Computed values

r2SCAN+rVV10 run on Na5KSe3 (Cmcm) finished: cell volume V (36 atoms) = 958.3 Å³
HSE06+D3 run on HgGa2S4 (I-4) finished: volume of the unit cell = 305.1 Å³, number of formula units Z = 2